Calculations on BaCe2CoS5 [#140] (at 300 K) with r2SCAN yield a third-order anharmonic force in classically sampled thermal configurations as a percent of the harmonic force of 19, a four-phonon share of heat-carrying phonon scattering in per cent of 16 and a wave-like tunneling share of κL in percent of 20. With r2SCAN+U, we obtain for double perovskite Ba2MnWO6 (at 600 K) a third-order anharmonic force in classically sampled thermal configurations as a percent of the harmonic force of 23, a four-phonon share of heat-carrying phonon scattering in per cent of 21 and a wave-like tunneling share of κL in percent of 20. Calculations on DyMoO4Cl [#12] (at 300 K) with r2SCAN yield a third-order anharmonic force in classically sampled thermal configurations as a percent of the harmonic force of 14, a four-phonon share of heat-carrying phonon scattering in per cent of 21 and a wave-like tunneling share of κL in percent of 17. With r2SCAN+rVV10, we obtain for BaGeSe3 [#64] (at 300 K) a third-order anharmonic force in classically sampled thermal configurations as a percent of the harmonic force of 19, a four-phonon share of heat-carrying phonon scattering in per cent of 17 and a wave-like tunneling share of κL in percent of 26. Calculations on NaGeNbO5 [P21/c] (at 600 K) with r2SCAN yield a third-order anharmonic force in classically sampled thermal configurations as a percent of the harmonic force of 21, a four-phonon share of heat-carrying phonon scattering in per cent of 19 and a wave-like tunneling share of κL in percent of 52. With r2SCAN, we obtain for Y2Zr2O7 [#12] (at 300 K) a third-order anharmonic force in classically sampled thermal configurations as a percent of the harmonic force of 15, a four-phonon share of heat-carrying phonon scattering in per cent of 20 and a wave-like tunneling share of κL in percent of 10. Calculations on Rb6Si2O7 [#14] (at 300 K) with r2SCAN yield a third-order anharmonic force in classically sampled thermal configurations as a percent of the harmonic force of 18. With r2SCAN, we obtain for Sr2PtSnO6 [#14] (at 600 K) a third-order anharmonic force in classically sampled thermal configurations as a percent of the harmonic force of 23, a four-phonon share of heat-carrying phonon scattering in per cent of 16 and a wave-like tunneling share of κL in percent of 31. With r2SCAN+rVV10, we obtain for ZnInGaTeSe3 [#1] (at 600 K) a third-order anharmonic force in classically sampled thermal configurations as a percent of the harmonic force of 27, a four-phonon share of heat-carrying phonon scattering in per cent of 16 and a wave-like tunneling share of κL in percent of 4. Calculations on α-NaCoO2 (at 600 K) with r2SCAN+U yield a third-order anharmonic force in classically sampled thermal configurations as a percent of the harmonic force of 20, a four-phonon share of heat-carrying phonon scattering in per cent of 16 and a wave-like tunneling share of κL in percent of 2. With r2SCAN, we obtain for EuTiO3Cl [#12] (at 300 K) a third-order anharmonic force in classically sampled thermal configurations as a percent of the harmonic force of 15, a four-phonon share of heat-carrying phonon scattering in per cent of 7 and a wave-like tunneling share of κL in percent of 10. With r2SCAN, we obtain for alpha-Zr2N2S (at 600 K) a third-order anharmonic force in classically sampled thermal configurations as a percent of the harmonic force of 18, a four-phonon share of heat-carrying phonon scattering in per cent of 9 and a wave-like tunneling share of κL in percent of 2. With r2SCAN, we obtain for PtSn4 [#68] (at 300 K) a third-order anharmonic force in classically sampled thermal configurations as a percent of the harmonic force of 23, a four-phonon share of heat-carrying phonon scattering in per cent of 7 and a wave-like tunneling share of κL in percent of 5. Calculations on Lu2MnSe4 [#227] (at 600 K) with r2SCAN+rVV10 yield a third-order anharmonic force in classically sampled thermal configurations as a percent of the harmonic force of 28, a four-phonon share of heat-carrying phonon scattering in per cent of 19 and a wave-like tunneling share of κL in percent of 9. With r2SCAN, we obtain for AlP [#136] (at 300 K) a third-order anharmonic force in classically sampled thermal configurations as a percent of the harmonic force of 17, a four-phonon share of heat-carrying phonon scattering in per cent of 9 and a wave-like tunneling share of κL in percent of 0.00. With r2SCAN+U, we obtain for YMnGaO5 [Pbam] (at 600 K) a third-order anharmonic force in classically sampled thermal configurations as a percent of the harmonic force of 19, a four-phonon share of heat-carrying phonon scattering in per cent of 5 and a wave-like tunneling share of κL in percent of 14. With r2SCAN+U, we obtain for Zn2Mn3O8 [C2/m] (at 300 K) a third-order anharmonic force in classically sampled thermal configurations as a percent of the harmonic force of 14, a four-phonon share of heat-carrying phonon scattering in per cent of 8 and a wave-like tunneling share of κL in percent of 3. With r2SCAN+rVV10, we obtain for Cs2PdSb2 [#63] (at 300 K) a third-order anharmonic force in classically sampled thermal configurations as a percent of the harmonic force of 25, a four-phonon share of heat-carrying phonon scattering in per cent of 25 and a wave-like tunneling share of κL in percent of 21. With r2SCAN, we obtain for SrSbO2F [#11] (at 300 K) a third-order anharmonic force in classically sampled thermal configurations as a percent of the harmonic force of 16, a four-phonon share of heat-carrying phonon scattering in per cent of 16 and a wave-like tunneling share of κL in percent of 11. Calculations on BaSi2O5 [Pnma] (at 600 K) with r2SCAN yield a third-order anharmonic force in classically sampled thermal configurations as a percent of the harmonic force of 20, a four-phonon share of heat-carrying phonon scattering in per cent of 22 and a wave-like tunneling share of κL in percent of 33. Calculations on CdIn2GeN4 [I-42m] (at 600 K) with r2SCAN yield a third-order anharmonic force in classically sampled thermal configurations as a percent of the harmonic force of 23, a four-phonon share of heat-carrying phonon scattering in per cent of 11 and a wave-like tunneling share of κL in percent of 1. With r2SCAN+rVV10, we obtain for Hg2Ge2As3P [#5] (at 300 K) a third-order anharmonic force in classically sampled thermal configurations as a percent of the harmonic force of 19, a four-phonon share of heat-carrying phonon scattering in per cent of 28 and a wave-like tunneling share of κL in percent of 5. With r2SCAN+rVV10, we obtain for Ba2CaGa2As4 [C2/m] (at 600 K) a third-order anharmonic force in classically sampled thermal configurations as a percent of the harmonic force of 29, a four-phonon share of heat-carrying phonon scattering in per cent of 10 and a wave-like tunneling share of κL in percent of 14. Calculations on PdCr2O6 [#58] (at 300 K) with r2SCAN+U yield a third-order anharmonic force in classically sampled thermal configurations as a percent of the harmonic force of 13, a four-phonon share of heat-carrying phonon scattering in per cent of 2 and a wave-like tunneling share of κL in percent of 1.